RhTiVO₆ (P4̄2₁m) | DFT-r2SCAN | net moment 0.00 μB/formula unit
Ag2HgSnSe3S (P1) | r2SCAN+rVV10 | net moment 0.00 μB/formula unit
LuFe₂O₄ (R3̄m) | HSE06+D3 (remark: D3 may have made this false; in its own antiferromagnetic order) | net moment 0.00 μB/formula unit
Sc₂Fe₃Ru (P6₃/mmc) | DFT-r2SCAN | net moment 6.25 μB/formula unit
Sr₂FeCo₃Si₄ (Cm) | DFT-r2SCAN | net moment 0.00 μB/formula unit
CsAg₂Bi (I4₁/amd) | r2SCAN+rVV10 | net moment 0.00 μB/formula unit
GePN₃ (P2₁) | DFT-r2SCAN | net moment 0.00 μB/formula unit
zinc thiogallate (Pnma) | HSE06+D3 | net moment 0.00 μB/formula unit
Pd₇₂GeSi₂₃ (P1) | DFT-r2SCAN | net moment 0.00 μB/formula unit
Ni₇Cu₃ (C2/m) | DFT-PBEsol | net moment 3.2 μB/formula unit
CsV3O8 (P21/m) | r2SCAN+U | net moment 0.00 μB/formula unit
ScNbN (P4/nmm) | DFT-r2SCAN | net moment 0.00 μB/formula unit
TiNb₃S₈ (P2/m) | vdW-DF-cx | net moment 0.00 μB/formula unit
Al₃V₃P₈ (R3) | LAK (remark: another spin order may be lower) | net moment 8.00 μB/formula unit
L1₀-ordered AgAu | DFT-r2SCAN | net moment 0.00 μB/formula unit
MgZn7Te8O32 (C2) | r2SCANh | net moment 0.00 μB/formula unit
Fe₂Ge₃ (P4̄c2) | DFT-r2SCAN | net moment 0.00 μB/formula unit
OsSb₂O₇ (Pnma) | r2SCAN+rVV10 | net moment 0.00 μB/formula unit
Cu2FeAlO4 (P-3m1) | WC (remark: other calculations of this phase find no net moment) | net moment 1.00 μB/formula unit
HfZr₂N₄ (Fd3̄m) | DFT-r2SCAN | net moment 0.00 μB/formula unit
Y₃Pd₁₂Bi (P4/mmm) | DFT-r2SCAN | net moment 0.00 μB/formula unit